First-principles data

Hg2OS [P2, monoclinic] | r²SCAN+rVV10 | cell volume V 343.8 Å³ | number of atoms in the cell 16
NaMgBN2 [I-4m2, tetragonal] | BLYP | cell volume V (10 atoms) 156.5 Å³ | volume per atom 15.65 Å³
BAl4Sb3As2 [R3m, rhombohedral] | SevenNet-0 (machine-learned potential) | cell volume V (hexagonal axes, Z = 3) 757.2 Å³ | volume per atom 25.24 Å³
RbZnHTe [P21/m] | r²SCAN+rVV10 | cell volume V (Z = 4) 471.8 Å³ | volume per atom 29.49 Å³
Ti3Pt [Pm-3n, cubic] | PET-OMAD-S (machine-learned potential) | cell volume V (Z = 2) 123.5 Å³ | volume per atom 15.43 Å³
AlZr [P-3m1] | TM | cell volume V (4 atoms) 80.14 Å³ | volume per atom 20.03 Å³
boron nitride (BN) [Fmm2, orthorhombic] | LDA | cell volume V 70.12 Å³ | number of atoms in the cell 8
Nb6Mo3O18(SeO3)4(SeO4)2 [C2, monoclinic] | HSE06+D3 | cell volume V 1484 Å³ | number of atoms in the cell 106 | volume per atom 14.00 Å³
TiTa2WN4 [P3m1, trigonal] | HSE06 | cell volume V (Z = 1) 81.87 Å³
Ti8PbGe3 [Imm2] | r²SCAN+SOC | cell volume V 393.6 Å³ | number of formula units Z 2
TaIrAl [P-62m] | PET-MAD-S 1.6 (machine-learned potential) | cell volume V 139.4 Å³ | number of atoms in the cell 9 | volume per atom 15.49 Å³
Cu2InO4 [I41/a, tetragonal] | HSE06 | cell volume V (28 atoms) 288.6 Å³
Mn2HgS3 [Imm2] | PET-OMat-S (machine-learned potential) | cell volume V 284.2 Å³ | number of formula units Z 2
γ-germanium nitride | PBEsol | cell volume V 558.1 Å³ | number of atoms in the cell 56 | volume per atom 9.966 Å³
Ca2MgSi2 [C2/m, monoclinic] | r²SCAN | cell volume V 467.2 Å³ | number of formula units Z 4
Zn5SeTe4 [Imm2, orthorhombic] | PBEsol+D3(BJ) | cell volume V (20 atoms) 535.2 Å³
BaSr3Sn2S8 [C2, monoclinic] | HISS | cell volume V 795.2 Å³ | number of atoms in the cell 28
CuPt-ordered In2AsSb [R3m] | PBEsol | cell volume V (hexagonal axes, 12 atoms) 377.0 Å³ | volume per atom 31.42 Å³
VCr [Imma, orthorhombic] | r²SCAN | cell volume V (Z = 4) 97.26 Å³
calcium nitride (Ca3N2) [C2/m, monoclinic] | r²SCAN | cell volume V 397.6 Å³ | number of atoms in the cell 20
CsNp2Cl6 [C2/m, monoclinic] | r²SCAN+rVV10 | cell volume V (Z = 2) 674.5 Å³
BaCo(SO4)2 [C2/m, monoclinic] | r²SCAN+U | cell volume V (Z = 2) 334.8 Å³ | volume per atom 13.95 Å³
Ca3NbO4 [P2/c] | HISS | cell volume V (16 atoms) 200.2 Å³
Pd3Cd3Sb2 [Pm, monoclinic] | PET-OMAD-S (machine-learned potential) | cell volume V (8 atoms) 153.3 Å³ | volume per atom 19.16 Å³